Computed values

LaAuZn in Pnma, no. 62 by r2SCAN => mass density 9.702 g/cc, nearest-neighbor distance averaged over all atoms 2.847 Å, unit-cell parameter a 7.415 Å, unit cell dimension b 4.626 Å, c 8.009 Å, average nearest-neighbor distance at the 16-coordinate La site 3.450 Å
NiPd₄Al in Cmmm, no. 65 by r2SCAN => mass density 10.18 g/cc, energy relative to competing phases 6 meV atom⁻¹, cohesion energy 4.55 eV/atom, total DOS at the Fermi energy 0.51 per eV per atom